Calculated properties

Within DFT-r2SCAN, tetragonal Y2PdPt3Ge4 [P-4m2, tetragonal] is found to have a CIELAB lightness L* of 74, a CIELAB a* of 9, a b* value of 8 and a chroma C* of 12.
hexagonal LaYPd4Al2 [P-6m2, hexagonal] was studied in DFT-r2SCAN, where its CIELAB lightness L* equals 71, its CIELAB a* equals 18, its b* value equals 6 and its chroma C* equals 19.
cubic Mg5Pd10Si16 [F-43m, cubic] was studied in DFT-r2SCAN, where its CIELAB lightness L* equals 77, its CIELAB a* equals -2, its b* value equals 1 and its chroma C* equals 2.
orthorhombic CrRh4Ir [Cmmm, orthorhombic] was studied in DFT-r2SCAN, where its CIELAB lightness L* equals 89, its CIELAB a* equals 1, its b* value equals 2 and its chroma C* equals 2.
NbPd2Cu [I4/mmm] was studied in DFT-r2SCAN, where its CIELAB lightness L* equals 79, its CIELAB a* equals 0.00, its b* value equals 1 and its chroma C* equals 1.
Within DFT-r2SCAN, tetragonal La2Ir4InSi3 [P-4m2, tetragonal] is found to have a CIELAB lightness L* of 76, a CIELAB a* of -4, a b* value of 4 and a chroma C* of 6.
orthorhombic SrCu10In [Pmmm, orthorhombic] was studied in DFT-r2SCAN, where its CIELAB lightness L* equals 85, its CIELAB a* equals 1, its b* value equals 5 and its chroma C* equals 6.
orthorhombic TiNb4Mo3 [Pmmm, orthorhombic] was studied in DFT-r2SCAN, where its CIELAB lightness L* equals 81, its CIELAB a* equals 1, its b* value equals 2 and its chroma C* equals 2.
Within DFT-r2SCAN, orthorhombic NaSi6 [Cmcm, orthorhombic] is found to have a CIELAB lightness L* of 64, a CIELAB a* of -1, a b* value of -12 and a chroma C* of 12.
tetragonal Y2Pd3AgSi4 [P-4m2, tetragonal] was studied in DFT-r2SCAN, where its CIELAB lightness L* equals 75, its CIELAB a* equals 1, its b* value equals 8 and its chroma C* equals 8.
tetragonal YNi4P2 [P42/mnm, tetragonal] was studied in DFT-r2SCAN, where its CIELAB lightness L* equals 74, its CIELAB a* equals 3, its b* value equals 8 and its chroma C* equals 8.
AcNiSi3 [I4mm] was studied in DFT-r2SCAN, where its CIELAB lightness L* equals 79, its CIELAB a* equals 1, its b* value equals -1 and its chroma C* equals 1.